Pt8Ga2Sn (C2/m, #12) by r²SCAN -> unit-cell volume (22 atoms) 345.8 Å³, volume per atom 15.72 Å³
Pd6InBi (P4/mmm) by r²SCAN -> unit cell volume (8 atoms) 132.4 Å³
ZnIn2SeS3 (Cm, #8) by GGA-PBEsol -> volume of the unit cell 338.5 Å³, number of atoms in the cell 14
Sc6RhP2 (P-62m) by N12 -> unit-cell volume 163.3 Å³, number of atoms in the cell 9
NaAc2InTe4 (P2/m, #10) by r²SCAN+rVV10 -> unit cell volume (8 atoms) 303.5 Å³
Co3Al8 (C2/m, #12) by DFT-LDA -> volume of the conventional unit cell 282.1 Å³, number of formula units Z 2
diyttrium carbide (R-3m, #166) by DFT-LDA -> conventional cell volume (hexagonal axes) 194.5 Å³, number of atoms in the cell 9
Y2CoAgBi2 (R3m, #160) by GGA-PBEsol -> unit cell volume (hexagonal axes, 18 atoms) 423.8 Å³
PbAl2S4 (I422, #97) by PBEsol+SOC -> volume of the conventional unit cell 313.6 Å³, number of atoms in the cell 14
MgCd2NpO6 (P2_1/c, #14) by r²SCAN -> cell volume (Z = 2) 246.2 Å³
CsZr2OTe2 (P4/mmm, #123) by r²SCAN+rVV10 -> volume of the unit cell (Z = 1) 167.2 Å³
Ca4PBiCl2 (P2/m) by GGA-PBEsol -> volume of the conventional unit cell (Z = 1) 218.2 Å³
Sr2PtI (P2_1/m, #11) by HSE -> unit cell volume 266.4 Å³, number of atoms in the cell 8
fluorite-type PtGa2 (Fm-3m, #225) by r²SCAN -> unit cell volume 209.1 Å³, number of formula units Z 4
PdAg4Cd2In (R-3m) by GGA-PBE -> unit cell volume (hexagonal axes, Z = 3) 453.6 Å³
CeCu6O8Br (Fm-3m) by r²SCAN -> unit cell volume (Z = 4) 800.0 Å³
NbSe2Br2 (P-1, #2) by r²SCAN+rVV10 -> unit cell volume (Z = 2) 261.0 Å³, volume per atom 26.10 Å³
ScGeSbS4 (Cmme, #67) by GGA-PBE -> unit cell volume 622.2 Å³, number of formula units Z 4
HfZrV2Si2 (I4mm) by HSE -> conventional cell volume 191.8 Å³, number of formula units Z 2, volume per atom 15.98 Å³
Cd2HgSeTe2 (P3m1, #156) by GGA-PBEsol -> unit cell volume (Z = 1) 193.6 Å³
Ca8Ti7H4O20 (P1) by r²SCAN+U -> volume of the conventional unit cell 452.8 Å³, number of atoms in the cell 39
barium zirconate (R-3, #148) by r²SCAN -> unit cell volume (hexagonal axes, 30 atoms) 491.7 Å³
CsRh2As2 (I4/mmm, #139) by SevenNet-l3i5 (machine-learned potential) -> cell volume V 249.0 Å³, number of formula units Z 2
ZnSn2Se3 (Immm, #71) by PET-OMat-S (machine-learned potential) -> unit cell volume (12 atoms) 300.9 Å³